Calculated properties

orthorhombic InB6Sb7 (space group Fmm2, orthorhombic) by PBE+D3(BJ) -> volume of the unit cell (56 atoms) 1264 Å³
tetragonal BiPd14Sb (space group P4/mmm, tetragonal) by r²SCAN -> volume of the unit cell (16 atoms) 252.3 Å³
LuWN3 (space group P212121) by r2SCAN+rVV10 -> volume of the unit cell (Z = 4) 231.8 Å³
cubic ReV (space group Pm-3m, cubic) by r²SCAN -> volume of the unit cell (Z = 1) 27.58 Å³, volume per atom 13.79 Å³
trigonal IrSeF (space group P3m1, trigonal) by PET-MAD-S 1.6+D3(BJ) (machine-learned potential) -> volume of the unit cell 50.20 Å³, number of atoms in the cell 3, volume per atom 16.73 Å³
tetragonal TaNa3S4 (space group I-42m, tetragonal) by vdW-DF-cx -> volume of the unit cell 452.1 Å³, number of formula units Z 2, volume per atom 28.26 Å³
CsCl-type RuZr by GGA-PBE -> volume of the unit cell 35.03 Å³, number of atoms in the cell 2
CaNiO3 (space group Pnma) by r²SCAN -> volume of the unit cell (Z = 4) 219.8 Å³, volume per atom 10.99 Å³
orthorhombic W3Ta2Ti (space group Cmm2, orthorhombic) by HISS+SOC -> volume of the unit cell 199.7 Å³, number of formula units Z 2
rhombohedral In2AlScO6 (space group R3, rhombohedral) by SevenNet-l3i5+D3(BJ) (machine-learned potential) -> volume of the unit cell (hexagonal axes) 343.8 Å³, number of formula units Z 3
orthorhombic Mn2Y3N5 (space group Immm, orthorhombic) by r²SCAN -> volume of the unit cell (20 atoms) 249.8 Å³
ilmenite-type MgSnO3 (space group R-3) by vdW-DF2 -> volume of the unit cell (hexagonal axes, 30 atoms) 363.8 Å³
orthorhombic GeSiCSn (space group Pmm2, orthorhombic) by PET-MAD-S 1.6 (machine-learned potential) -> volume of the unit cell (Z = 1) 72.47 Å³, volume per atom 18.12 Å³
Ca2BiSb2 (space group Immm) by r2SCAN+rVV10 -> volume of the unit cell (Z = 2) 300.0 Å³, volume per atom 30.00 Å³
tetragonal TiWO4 (space group I-4m2, tetragonal) by DFT-LDA -> volume of the unit cell 127.1 Å³, number of atoms in the cell 12
hexagonal GaKSiO4 (space group P63, hexagonal) by SCAN -> volume of the unit cell 205.9 Å³, number of formula units Z 2